Calculated properties

- intermetallic Au4ZnIn2Sn3 (space group P3m1): DFT-r2SCAN g(EF) 0.34 per eV per atom
- intermetallic CaY2Ni4Al2 (space group C2/m): DFT-r2SCAN g(EF) 0.60 per eV per atom
- LiRuO4 (lithium ruthenium oxide) (space group Cmcm): DFT-r2SCAN g(EF) 0.64 per eV per atom
- intermetallic Zn6GaAl12 (space group R-3): DFT-r2SCAN g(EF) 0.33 per eV per atom